Computed values

ScMn₂Al₉ (space group P6/mmm, No. 191) | DFT-PBE | volume of the conventional unit cell: 189.7 Å³ | number of atoms in the cell: 12 | volume per atom: 15.81 Å³
CaTlN (space group P4/nmm, No. 129) | DFT-PBEsol | unit cell volume: 112.8 Å³ | number of formula units Z: 2
Ag2Mn2Fe(PO4)3 (space group C2) | r2SCAN+U | unit cell volume: 919.2 Å³ | number of atoms in the cell: 80
Cd₄Te₂SSe (space group Cm, No. 8) | OFR2 | cell volume V: 482.6 Å³ | number of formula units Z: 2 | volume per atom: 30.16 Å³